First-principles data

Calculations on Co$_{4}$Fe$_{2}$K$_{3}$As$_{6}$ in C2/m with r2SCAN yield a largest atomic moment of 2.66 μB, a magnetisation of 0.00 T and a size of the spin polarisation at Fermi level of 0.00 %.

With r2SCAN+rVV10 with dielectric-dependent hybrid r2SCAN band edges, we obtain for Fd-3m Si(100) on I-42d MgSiAs2(001), fit 3 (remark: this method missed its lab check) a valence offset (film less substrate) of 0.65 eV and a conduction offset (film less substrate) of -0.21 eV.